DFT results

We ran r²SCAN on hexagonal TmCuSn [P63/mmc, hexagonal] and found that its ratio of absorption cross-section to particle volume for a small sphere suspended in water at wavelengths of 400 to 700 nm is 20 μm²/μm³ and its ratio of absorption cross-section to particle volume for a small sphere suspended in water at wavelengths of 700 to 1350 nm is 4.7 μm²/μm³.